DFT results

## PdIr₂Ni (R3̄m)
r²SCAN results
plasma frequency: 7.18 eV
rms Fermi velocity: 5.10 ×10⁵ m/s
resistivity times mean free path: 5.33 ×10⁻¹⁶ Ω m²
lowest plasma frequency: 6.45 eV
highest plasma frequency: 7.52 eV
resistivity times mean free path along best axis: 5.12 ×10⁻¹⁶ Ω m²

## NiP₄O₁₁ (P2₁/c), (010)-oriented surface, O-terminated, with O and O beneath, from the bulk band edges
HSE results
surface ionization energy: 9.60 eV

## AuTlI₂ (C2/m), +1% uniaxial strain along [001], other dimensions held
r²SCAN results
lowest optical phonon at the zone centre (negative if imaginary): 26.51 cm⁻¹
mean electronic relative permittivity: 5.002
long-wavelength refractive index (mean over directions): 2.237

## AlNi₃ (Fm3̄m)
r²SCAN+rVV10 results
density of states within about 0.2 eV of the Fermi level: 0.691 states/eV per atom
mean Fermi velocity: 3.085 10⁵ m/s

## ScMgIr4Ga2 (P4/mmm)
r²SCAN results
resistivity times mean free path along worst axis: 18.7 ×10⁻¹⁶ Ω m²

## NbPt2Zn (P4/mmm)
r²SCAN results
states at the Fermi level per eV per atom of its element (Nb 4d): 0.71
states at the Fermi level per eV per atom of its element (Pt 5d): 0.20
states at the Fermi level per eV per atom of its element (Zn 3d): 0.006

## SnGa₂La₅ (I4/mcm), La_Ga⁰ center, 32-atom cell, from the pure elements
GGA-PBEsol results
formation energy: 1.18 eV

## MoKFr₂Cl₆ (Fm3̄m)
r²SCAN+U+rVV10 results
electron density of states mass: 1.8 m_e
effective density of conduction states at 300 K: 6.2e+19 per cm³
distance to the next conduction band of its spin: 0.09 eV
hole mass: 4.4 m_e
hole density of states mass: 4.8 m_e
effective density of valence states at 300 K: 2.7e+20 per cm³